Computed values

Calculations on a (101) surface slab of La4Ca3 (thickness ≈ 11 Å, indexed as {771} in the underlying cubic cell) with BLYP yield a WF of 1.48 eV. Calculations on a (310) slab of InTe3 (space group Im-3m) with r2SCAN+rVV10 yield a WF of 4.43 eV.